DFT results

A substitutional Ru impurity at the Cu site in AlCu<sub>2</sub>InTe<sub>4</sub> (space group I-4) was studied in r²SCAN+rVV10, against HSE06's band edges, where its donor depth below E<sub>c</sub> equals 1.16 eV, its defect acceptor level above the valence band edge equals 1.49 eV, its deepest defect transition level, from the nearer of the VBM and CBM equals 0.39 eV, its defect-related photoluminescence (PL) peak energy equals 1.03 eV and its classical barrier for nonradiative carrier capture equals 2.10 eV. Within GGA-PBEsol, CoCu<sub>5</sub> (space group P2/m) is found to have an average DOS within approximately ±0.4 eV of the Fermi level of 0.812 states/eV per atom, a spin polarisation of the electronic states near the Fermi level of -57.44 %, a highest Gamma-point phonon wavenumber of the calculated cell of 277.4 cm⁻¹ and a largest atomic spin magnetic moment of 1.249 μB. Within r²SCAN, the (110) surface of O<sub>8</sub>Sr<sub>2</sub>Zr<sub>3</sub> (space group C2/m) (5.6 Å film) is found to have a CBM depth below vacuum of 1.66 eV. Within r²SCAN, Fe<sub>8</sub>Mo<sub>3</sub>W (space group P3m1) is found to have a magnitude of the spin contribution to the iron magnetic moment in the presence of SOC of 2.69 μB and a total spin mag. moment incl. SO coupling of 21.34 μB per formula unit. Bi₃HfNbO₉ (space group #4) was studied in r²SCAN, where its magnitude of e²qQ/h at the Nb site equals 54.6 MHz and its maximum niobium nuclear quadrupole resonance (NQR) frequency equals 9.03 MHz. B<sub>4</sub>Ni<sub>2</sub>Ti (space group Immm) was studied in r²SCAN, where its ω<sub>p</sub> equals 3.16 eV, its Fermi velocity v<sub>F</sub> (rms) equals 2.86 ×10⁵ m/s, its ρ<sub>0</sub> × λ equals 17.0 ×10⁻¹⁶ Ω m², its lowest free-carrier plasma energy equals 2.68 eV, its maximum Drude plasma frequency equals 3.39 eV and its resistivity–mean free path product along the best axis equals 13.6 ×10⁻¹⁶ Ω m². Within HSE06, BaBiHgNa (space group F-43m) (+1.5% biaxial strain in the (111) plane, other dimensions held) (remark: doubtful) is found to have a CBM effective mass of 0.34 m0. Within DD-r²SCANH, C<sub>13</sub>H<sub>11</sub>Br<sub>2</sub>N<sub>2</sub>Sb (space group Cm) is found to have a theoretical minimum direct band gap of 4.260 eV. Within r²SCAN, cubic hafnium tungstate (remark: signs depend on the cell's orientation) is found to have an electronic contribution to the Pockels coefficient r<sub>41</sub> of 0.18 pm/V. BiCa<sub>2</sub>LaO<sub>6</sub> (space group R-3) was studied in r²SCAN, where its bulk modulus equals 114 GPa. Within r²SCAN+rVV10, CdAlSbSe (space group R3m) is found to have an effective mass of electrons in the (001) plane of 0.16 m0 and an electron effective mass along [001] of 0.11 m0. The (110) surface of Ca<sub>2</sub>Cr<sub>3</sub>O<sub>8</sub> (space group C2/m) (5.1 Å film) was studied in GGA-PBEsol (remark: doubtful), where its largest atomic spin magnetic moment equals 2.444 μB. O<sub>4</sub>V<sub>3</sub> (space group I4<sub>1</sub>/amd) was studied in r²SCAN+U, where its rigidity modulus equals 62 GPa and its Young's modulus equals 167 GPa. Mg<sub>2</sub>OSc<sub>6</sub> (space group Fm-3m) was studied in r²SCAN+rVV10, where its bulk modulus equals 66 GPa. Within r²SCAN, Al<sub>4</sub>Ca<sub>2</sub>Pt<sub>3</sub>Zn (space group P-4m2) is found to have a formation energy per atom of -0.92 eV atom⁻¹. AuHf<sub>4</sub>Ir (space group P4/mmm) (+2% uniaxial strain along [001]) was studied in HSE06, where its minimum optical phonon frequency ω<sub>min</sub> at the Γ point (imaginary modes negative) equals 63.06 cm⁻¹. Co<sub>9</sub>Si<sub>2</sub>Tb (space group I4<sub>1</sub>/amd) was studied in r²SCAN, where its formation energy per atom equals -0.23 eV atom⁻¹. La<sub>5</sub>Pt<sub>2</sub>Ru (space group C2/m) was studied in r²SCAN, where its bulk resistivity times mean free path along the axis where the product is largest equals 30.0 ×10⁻¹⁶ Ω m². Within r²SCAN, Ag<sub>6</sub>In<sub>6</sub>Y (space group Immm) is found to have a mean Y Bader volume of 18.6 Å^3, a mean Ag Bader volume of 19.5 Å^3 and a mean In Bader volume of 22.5 Å^3. Ca5YTe6 (space group C2/m) was studied in r²SCAN+rVV10, where its elastic constant C<sub>44</sub> equals 39.1 GPa, its elastic constant C<sub>55</sub> equals 38.8 GPa, its elastic constant C<sub>66</sub> equals 29.8 GPa, its elastic constant C<sub>15</sub> equals -12.9 GPa, its elastic constant C<sub>25</sub> equals 13.2 GPa and its elastic constant C<sub>35</sub> equals 0.1 GPa. Within PET-OMAD-S (machine-learned potential), C<sub>2</sub>NbSiTi<sub>2</sub> (space group P6<sub>3</sub>mc) is found to have a polycrystalline shear modulus in the Voigt-Reuss-Hill approximation of 120.8 GPa, a modulus of elasticity (Hill average) of 299.6 GPa, an elastic stiffness coefficient c<sub>11</sub> of 319.8 GPa, an elastic stiffness coefficient c<sub>12</sub> of 106.7 GPa, an elastic stiffness coefficient c<sub>13</sub> of 137.5 GPa and an elastic stiffness coefficient c<sub>33</sub> of 324.6 GPa. Ho on Zn's site in ZnSe2O5 (space group Pbcn) (in equilibrium with the phases into which the crystal would decompose) was studied in r²SCAN with HSE06 band edges (remark: further charges may be stable), where its E<sub>f</sub>(q = +1, E<sub>F</sub> = E<sub>VBM</sub>) equals -0.96 eV. Within r²SCAN, for the best-conducting or the mean polarisation, Sn3TaO8 (space group Immm) (wavelength: 633, thickness: 10) (remark: above a zero of ε1 at 0.31 eV that is too damped to count) is found to have an energy of the lowest-lying plasmon mode for the most conducting or the mean polarization of 16.46 eV. Within r²SCAN, LaOs<sub>2</sub>Si<sub>2</sub> (space group I4/mmm) is found to have a rigidity modulus of 87.7 GPa, a Young's modulus of 218 GPa, a Poisson coefficient of 0.24, a volumetric mass density of 10.6 g cm⁻³, a bulk modulus −V(∂P/∂V) of 135 GPa and a universal anisotropy factor A<sub>U</sub> of 0.26. Within r²SCAN, Au<sub>5</sub>Zn<sub>4</sub> (space group Immm) is found to have a formation energy per atom of -0.17 eV atom⁻¹. Mo<sub>6</sub>S<sub>8</sub>Tm (space group R-3) was studied in r²SCAN, where its average Bader charge of Tm equals 2.03 e, its average Bader charge of Mo equals 0.98 e and its average Bader charge of S equals -0.99 e. Within DSH, orthorhombic zinc silicon nitride (space group Pna2<sub>1</sub>) (+3.6% shear strain between [001] and [100]) (remark: doubtful: differences from other cells or methods may come from unequal k-meshes, smearings or other settings) is found to have a theoretical band gap of 5.50 eV. Within r²SCAN, CSScZr (space group P-3m1) is found to have a reflectance at 450 nm of 37 %, a reflectance at 550 nm of 34 %, a reflectance at 633 nm of 36 % and a reflectance at 650 nm of 35 %. Within r²SCAN, FH<sub>2</sub>KMg (space group P4/mmm) is found to have a nearest-neighbour Mg–H distance of 1.98 Å, a nearest-neighbour Mg–F distance of 2.02 Å and a nearest-neighbour K–F distance of 2.80 Å. O<sub>8</sub>ScTe<sub>2</sub>V (space group P2<sub>1</sub>/c) was studied in r²SCAN + SOC, where its SOC-induced valence-band spin splitting equals 0.00 meV, its α (VB spin splitting) equals 0.00 eV Å, its conduction-band spin splitting equals 0.00 meV and its conduction-band spin-splitting constant α equals 0.00 eV Å. Cs<sub>2</sub>Se<sub>2</sub>TeV (space group C2/m) was studied in r²SCAN+rVV10, where its density of states effective mass for electrons equals 3.0 m0, its conduction-band effective DOS at 300 K equals 1.3e+20 cm⁻³, its energy of the next same-spin conduction band above the lowest conduction band equals 0.04 eV, its hole effective mass m<sub>p</sub>* equals 7.5 m0, its effective hole mass for density of states calculations equals 7.8 m0 and its VB effective density of states at 300 K equals 5.5e+20 cm⁻³. Cl<sub>48</sub>GdLaPb<sub>7</sub>Th<sub>7</sub> (space group P3) was studied in HSE06, where its theoretical band gap equals 4.70 eV.